Simulation summary

ZrMg (#164) by DFT (r2SCAN) -> bulk resistivity times mean free path along the axis where the product is largest 29.5 ×10⁻¹⁶ Ω m²
monoclinic MgBa₂Si₂O₇, Al_Mg center, in the growth that favours it most by r²SCAN with HSE06 band edges -> formation energy for E_F in the middle of the band gap -1.22 eV
(010)-oriented betaII-FeLi₂SiO₄ surface, 2 Li termination above 2 O, from the bulk band edges by r²SCAN+U -> conduction band minimum below the vacuum level 1.3 eV
Zr₃MgAs₄ (#65) by DFT (r2SCAN) -> electric field gradient V_zz at Mg 0.25 ×10²¹ V/m², η_Q(Mg) 0.80, size of the Mg NMR quadrupolar coupling C_Q 1.19 MHz, highest-frequency Mg NQR line 0.325 MHz
Co₇Hf₂ (#69) by DFT (r2SCAN) -> intraband plasma frequency 3.32 eV, Fermi velocity v_F (rms) 2.44 ×10⁵ m/s, λ × ρ_0 13.8 ×10⁻¹⁶ Ω m², smallest principal plasma frequency 2.46 eV, largest principal value of ω_p 3.80 eV, ρλ product along the best axis 11.5 ×10⁻¹⁶ Ω m²
Ga4TiO8 (C2/m), (001) surface, ending in O over Ga, from the bulk band edges by hybrid DFT (HSE06) -> conduction band minimum below the vacuum level 5.1 eV
Cs2Sr2NpO6 (C2/m) by DFT (r2SCAN) -> μ_0M 0.050 T
Bi4Ge3O12 (I-43d), interstitial Bi, in the growth that favours it most by r²SCAN with HSE06 band edges -> defect formation energy at the valence band maximum (q = +3) -4.42 eV, defect formation energy at the valence band maximum (q = +2) -1.66 eV, defect formation energy at the valence band maximum (q = 0) 4.72 eV, defect formation energy at the valence band maximum (q = -2) 11.06 eV, defect formation energy at the valence band maximum (q = -3) 15.10 eV
InZn₆Mg (#187), on the lattice of MgCu6In by DFT-PBEsol -> ρ_ph(300 K) in the ab plane 8.046 μΩ-cm, phonon contribution to the c-axis resistivity at 300 K 6.509 μΩ-cm, EPC constant λ 0.383, electron mean free path at 300 K 12.35 nm
NiSc₂ (#227) by DFT (r2SCAN) -> upper limit of the phonon spectrum 285 cm-1, first moment of the normalized phonon density of states 165 cm-1, Θ_D from the first moment of the phonon DOS 317 K, width of the largest phonon bandgap 0 cm-1, E_ZPE 30.8 meV per atom, specific heat at constant volume at 298 K 0.474 J g⁻¹ K⁻¹ [measured: Debye temperature = 352 K (fcc, calorimetric, extrapolated to 0 K)]
Al₃Mg₄ (#191) by DFT (r2SCAN) -> mean Bader atomic volume of magnesium 11.4 Å³, mean Bader atomic volume of aluminum 29.7 Å³
Ag₃SbF₈ (#21) by r²SCAN+rVV10 -> ρ 5.00 g/cc